DFT results

crystal, space group, case, theory, result
L12 PtPd3, -, -, BEEF-vdW, minimum optical phonon frequency ω_min at the Γ point (imaginary modes negative) 125.2 cm⁻¹
HfLu2Au, #123, -, HSE06, minimum optical phonon frequency ω_min at the Γ point (imaginary modes negative) 72.40 cm⁻¹
LaTlS2, #166, -, r²SCAN, minimum optical phonon frequency ω_min at the Γ point (imaginary modes negative) 41.80 cm⁻¹; mean phonon thermal conductivity κph at a temperature of 300 K 1.496 W/(m K); κph(300 K) perpendicular to the c axis 1.794 W/(m K); c-axis lattice thermal conductivity at 300 K 0.900 W/(m K); isotropic average of the lattice thermal conductivity tensor at 300 K in the absence of isotopic disorder 1.500 W/(m K)
Mg3BN3, P63/mmc, -, PBEsol, minimum optical phonon frequency ω_min at the Γ point (imaginary modes negative) 48.27 cm⁻¹
In3Ga2As4Sb, R3m, at 1.5 GPa, r²SCAN, minimum optical phonon frequency ω_min at the Γ point (imaginary modes negative) 28.06 cm⁻¹
P2Se, #11, -0.75% (001) biaxial strain, r²SCAN+D3(BJ), minimum optical phonon frequency ω_min at the Γ point (imaginary modes negative) 82.79 cm⁻¹
Al3PAs2, P3m1, on the lattice of Al3PSb2, r²SCAN, minimum optical phonon frequency ω_min at the Γ point (imaginary modes negative) 50.51 cm⁻¹
Ta3Pd2, I4/mmm, -, PBEsol, minimum optical phonon frequency ω_min at the Γ point (imaginary modes negative) 102.2 cm⁻¹
Hf4Pd3Au, #6, -, MACE-MPA-0 (machine-learned potential), minimum optical phonon frequency ω_min at the Γ point (imaginary modes negative) 53.49 cm⁻¹
VSnO2, #166, -, PBEsol, minimum optical phonon frequency ω_min at the Γ point (imaginary modes negative) 55.37 cm⁻¹
LaBiO2Se, #11, +3% strain applied along the [001] axis, r²SCAN, minimum optical phonon frequency ω_min at the Γ point (imaginary modes negative) 58.88 cm⁻¹; mean clamped-ion dielectric constant 6.551; direction-averaged n(0) 2.560
Cu2In2Se2TeS, P1, -, PET-OMAD-S (machine-learned potential), minimum optical phonon frequency ω_min at the Γ point (imaginary modes negative) 53.77 cm⁻¹
Zn5Ge, #12, using the Pd5Ge cell parameters, r²SCAN, minimum optical phonon frequency ω_min at the Γ point (imaginary modes negative) -69.49 cm⁻¹
VTi3C2Si2, #25, -, SevenNet-l3i5 (machine-learned potential), minimum optical phonon frequency ω_min at the Γ point (imaginary modes negative) 109.9 cm⁻¹
MnAu5, P-62m, at 6 GPa, r²SCAN, minimum optical phonon frequency ω_min at the Γ point (imaginary modes negative) 55.15 cm⁻¹
ZnGeO3, #38, "+2.4% strain along [010], no Poisson relaxation", r²SCAN+D3(BJ)-ATM, minimum optical phonon frequency ω_min at the Γ point (imaginary modes negative) 86.80 cm⁻¹; mean clamped-ion dielectric constant 3.131; direction-averaged n(0) 1.770
Gd3AlC, Pm-3m, -3.6% biaxial strain in the (001) plane, HSEsol, minimum optical phonon frequency ω_min at the Γ point (imaginary modes negative) -257.7 cm⁻¹
Al5N2As3, I-4m2, on the lattice of Ga5N2As3, PET-OMat-S (machine-learned potential), minimum optical phonon frequency ω_min at the Γ point (imaginary modes negative) 75.91 cm⁻¹
Cd3Mg2STe4, R3m, -, PBEsol, minimum optical phonon frequency ω_min at the Γ point (imaginary modes negative) 21.52 cm⁻¹
NaMgBN2, #119, -, r²SCAN, minimum optical phonon frequency ω_min at the Γ point (imaginary modes negative) 173.5 cm⁻¹; mean clamped-ion dielectric constant 2.911; direction-averaged n(0) 1.706; birefringence (ne − no) 0.203
ordered Mg0.5Hg0.5Se, #122, "+2% strain along [001], no Poisson relaxation", HSE06, minimum optical phonon frequency ω_min at the Γ point (imaginary modes negative) 33.60 cm⁻¹
InGaNAs, #26, -, PET-OMAD-S (machine-learned potential), minimum optical phonon frequency ω_min at the Γ point (imaginary modes negative) 60.94 cm⁻¹
CaIn2O4, #227, -3.6% (001) biaxial strain, HSE06, minimum optical phonon frequency ω_min at the Γ point (imaginary modes negative) 89.11 cm⁻¹
Ni4Au, R-3m, at 8 GPa, PBEsol, minimum optical phonon frequency ω_min at the Γ point (imaginary modes negative) 62.98 cm⁻¹